Simulation summary

Task: estimate the r2SCAN+rVV10 result for PbInS2Cl (P21/m).
Answer: in-plane m$_{e}$* 0.38 m₀, electron DOS effective mass 0.80 m₀, 300 K effective density of conduction-band states N$_{C}$ 1.8e+19 per cm³, E$_{CB2}$ − E$_{CB1}$ 0.66 eV, m$_{h}$* 0.60 m₀ and m$_{h}$* (∥ layers) 0.41 m₀

Task: estimate the r2SCAN+rVV10 result for alpha-lithium amidotrihydroborate.
Answer: in-plane m$_{e}$* 0.63 m₀, electron DOS effective mass 0.60 m₀, 300 K effective density of conduction-band states N$_{C}$ 1.2e+19 per cm³, E$_{CB2}$ − E$_{CB1}$ 0.63 eV, m$_{h}$* 2.6 m₀ and m$_{h}$* (∥ layers) 1.9 m₀

Task: estimate the r2SCAN+U+rVV10 result for NbMnCl$_{6}$ (#15).
Answer: in-plane m$_{e}$* 6.9 m₀, electron DOS effective mass 6.1 m₀, 300 K effective density of conduction-band states N$_{C}$ 3.8e+20 per cm³, energy difference from the first conduction band to the next with the same spin 0.00 eV, exchange splitting between the conduction band minima of the two spin channels 0.42 eV and m$_{h}$* 7.2 m₀

Task: estimate the r2SCAN+rVV10 result for ordered CdBr$_{0.5}$Cl$_{1.5}$ (#6).
Answer: in-plane m$_{e}$* 0.35 m₀, electron DOS effective mass 0.35 m₀, 300 K effective density of conduction-band states N$_{C}$ 5.3e+18 per cm³, E$_{CB2}$ − E$_{CB1}$ 0.77 eV, m$_{h}$* 2.0 m₀ and m$_{h}$* (∥ layers) 1.6 m₀